Calculations on C15 Rh2Y with r2SCAN yield an Y 4d electron count per atom (filled states) of 2.0, an occupied Y 4d band centre relative to E_F of -2.58 eV, a Rh 4d electron count per atom (filled states) of 8.3 and an occupied Rh 4d band centre relative to E_F of -2.59 eV. With r2SCAN+rVV10, we obtain for In3LiCl6 [Fm-3m, #225] an In 5s electron count per atom (filled states) of 1.6, an occupied In 5s band centre relative to the VBM of -2.13 eV, an In 5p electron count per atom (filled states) of 0.9, a Cl 3p electron count per atom (filled states) of 5.5 and an occupied Cl 3p band centre relative to the VBM of -2.07 eV. Calculations on In2PtPd8 [C2/m, #12] with r2SCAN yield an In 5p electron count per atom (filled states) of 1.9 and an occupied In 5p band centre relative to E_F of -3.74 eV. With r2SCAN+rVV10, we obtain for Bi2Cs3Br6Cl3 [P-3m1, #164] a Cs 5p electron count per atom (filled states) of 6.0, an occupied Cs 5p band centre relative to the VBM of -7.05 eV, a Bi 6s electron count per atom (filled states) of 2.0, an occupied Bi 6s band centre relative to the VBM of -9.37 eV, a Bi 6p electron count per atom (filled states) of 2.0 and a Br 4p electron count per atom (filled states) of 5.5. With r2SCAN, we obtain for Pd2YLa [Amm2, #38] a La 5d electron count per atom (filled states) of 2.2, an occupied La 5d band centre relative to E_F of -2.30 eV, a La 4f electron count per atom (filled states) of 0.2, an occupied La 4f band centre relative to E_F of -2.31 eV, an Y 4d electron count per atom (filled states) of 1.8 and an occupied Y 4d band centre relative to E_F of -2.09 eV. Calculations on W2InTlO8 [C2/c, #15] with r2SCAN yield an In 5p electron count per atom (filled states) of 0.7, an occupied In 5p band centre relative to the VBM of -4.49 eV, a W 5d electron count per atom (filled states) of 3.1, an occupied W 5d band centre relative to the VBM of -4.66 eV, an O 2p electron count per atom (filled states) of 4.8 and an occupied O 2p band centre relative to the VBM of -3.01 eV. Calculations on CeLiO2 [P2_1/c, #14] with r2SCAN+U yield a Ce 5d electron count per atom (filled states) of 1.3, an occupied Ce 5d band centre relative to the VBM of -4.77 eV, a Ce 4f electron count per atom (filled states) of 1.2, an occupied Ce 4f band centre relative to the VBM of -0.52 eV, an O 2p electron count per atom (filled states) of 4.9 and an occupied O 2p band centre relative to the VBM of -4.19 eV. Calculations on Al3Ta5 [C2/m, #12] with r2SCAN yield a Ta 5d electron count per atom (filled states) of 4.1, an occupied Ta 5d band centre relative to E_F of -2.00 eV, an Al 3p electron count per atom (filled states) of 2.4 and an occupied Al 3p band centre relative to E_F of -2.92 eV. Calculations on GaPdSc4 [Cm, #8] with r2SCAN yield a Sc 3d electron count per atom (filled states) of 1.8, an occupied Sc 3d band centre relative to E_F of -1.28 eV, a Pd 4d electron count per atom (filled states) of 9.2, an occupied Pd 4d band centre relative to E_F of -3.74 eV, a Ga 4s electron count per atom (filled states) of 1.3 and an occupied Ga 4s band centre relative to E_F of -6.35 eV. With r2SCAN+U+rVV10, we obtain for CoCuBr4 [I-4, #82] a Cu 3d electron count per atom (filled states) of 9.4, an occupied Cu 3d band centre relative to the VBM of -2.09 eV, a Co 3d electron count per atom (filled states) of 7.3, an occupied Co 3d band centre relative to the VBM of -3.50 eV, a Br 4p electron count per atom (filled states) of 5.5 and an occupied Br 4p band centre relative to the VBM of -2.04 eV. With r2SCAN+rVV10, we obtain for In2ZnRbBr5 [I4/mcm, #140] a Rb 4p electron count per atom (filled states) of 6.0, an occupied Rb 4p band centre relative to the VBM of -10.33 eV, a Zn 3d electron count per atom (filled states) of 10, an occupied Zn 3d band centre relative to the VBM of -6.86 eV, an In 5s electron count per atom (filled states) of 1.9 and an occupied In 5s band centre relative to the VBM of -2.59 eV. Calculations on C13H11N3O2Os [P-1, #2] with r2SCAN+rVV10 yield an Os 5d electron count per atom (filled states) of 6.5, an occupied Os 5d band centre relative to the VBM of -3.01 eV, a C 2p electron count per atom (filled states) of 2.6, an occupied C 2p band centre relative to the VBM of -5.64 eV, an O 2p electron count per atom (filled states) of 4.5 and an occupied O 2p band centre relative to the VBM of -6.59 eV.